First-principles data

Ge₂MnTe₄ in R3̄m by r²SCAN+rVV10 => exfoliation energy 21.3 meV/Å², exfoliation energy without the dispersion term 5.65 meV/Å²
KSrPSe4 in P21/m by r²SCAN+rVV10 => quadrupole coupling size (Sr) 23.4 MHz, highest NQR line (Sr) 3.77 MHz, field gradient Vzz (P) 0.70 ×10²¹ V/m², field gradient's asymmetry (P) 0.80
Ca₅NbO₆ in C2/m by WC => density of states within about 0.4 eV of the Fermi level 0.493 states/eV per atom
CsKAuP in P21/m, at 4 GPa by LDA => calculated band gap 0.62 eV
In₃La₂Sr₂ in R3̄m by r²SCAN => bulk modulus 32 GPa
In₄PtSc₅ in P4/mmm, (110) surface plane, 9.2 Å thin film by SG4 => density of states within about 0.2 eV of the Fermi level 0.808 states/eV per atom
C15H13F2NO4 in P-1 by r²SCAN+rVV10 => field gradient Vzz (N) -8.39 ×10²¹ V/m², field gradient's asymmetry (N) 0.04, quadrupole coupling size (N) 4.15 MHz, highest NQR line (N) 3.15 MHz
ordered KLiTe₀.₅Se₀.₅ in Pmc2₁ by CAM-B3LYP (remark: doubtful: it includes the strain energy of another functional's geometry) => energy of mixing from KLiTe and KLiSe in the Pnma structure 15.56 meV/atom
Ca3Cu2O5 in Immm by r²SCAN shifted to the HSE06 gap => refractive index at 589 nm (along a) 1.92, refractive index at 589 nm (along b) 2.86, refractive index at 589 nm (along c) 2.33
Cs₂H₂Pd in Pnnm, Pt incorporated on the Pd sublattice (PtPd), sublattice concentration 1/6 by GGA-PBEsol => lattice constant a 6.805 Å, lattice constant b 8.326 Å, lattice constant c 5.426 Å, mean distance from the doped site to its 2 nearest neighbours 1.660 Å, change in volume per atom -0.337 %
O₂₂Sn₅W₈ in P6₃/m by r²SCAN+U => shear modulus 41 GPa, Young's modulus 104 GPa
wurtz-stannite AgCd₂GaS₄, Ga-on-Cd antisite defect (GaCd) by r²SCAN with HSE06 band edges (remark: further charges may be stable) => transition level above valence band (+1/0) 2.19 eV, transition level below conduction band (+1/0) 0.03 eV
columbite-type magnesium niobate, H interstitial (Hᵢ) by r²SCAN with HSE06 band edges => unpaired electrons (charge +1) 0.00, unpaired electrons (charge 0) 1, unpaired electrons (charge -1) 0.00
Co₂MnTi in P4/mmm by r²SCAN => resistivity times mean free path along worst axis 28.5 ×10⁻¹⁶ Ω m², spin polarisation of current 68 %
FeCuP6 in C2/m by r²SCAN => mean Bader basin volume (Fe) 10.2 Å³, mean Bader basin volume (Cu) 11.5 Å³, mean Bader basin volume (P) 16.4 Å³
Ti3NbIn2 in P4/mmm by r²SCAN => nearest neighbours (Ti–Nb) 2.78 Å, nearest neighbours (Ti–In) 2.94 Å
perovskite LaNiO₃ in R3̄c by r²SCAN+U => electrons per atom (filled shells, O 2p) 4.9, band centre from the Fermi level (filled shells, O 2p) -2.88 eV
H₃La₂O₉P₃ in Pnma by r²SCAN => electronic permittivity by r2SCAN 3.06
AuGa₂Sc₃ in P4/mmm by r²SCAN => colour CIELAB (L*) 79, colour CIELAB (a*) 1, colour CIELAB (b*) 5, colour CIELAB (C*) 5
PtBi/AlN(0001) metal-semiconductor junction by r²SCAN => interface energy 1.91 J/m²
2H-tungsten disulfide in P6₃/mmc, sulfur–tungsten divacancy (VS–VW) by HSE => binding energy (positive if they attract) (Fermi level at the valence band's top) 2.24 eV, binding energy (positive if they attract) (between neutral defects) 2.24 eV
AuBi₂Sb₂ in C2/m by r²SCAN+rVV10 => bulk modulus 58 GPa
(In₀.₇₅Sc₀.₂₅)₂O₃ in Ia3̄, randomly substituted solid solution by r²SCAN => mixing energy 18.8 meV/atom, interaction parameter 0.251 eV per shared site, density 6.29 g/cm³, volume above Vegard's law 0.2 %
CaRh₂Y₂ in P4/mbm by r²SCAN => wavelength (dip in reflectance) 500 nm, reflectance (dip in reflectance) 47 %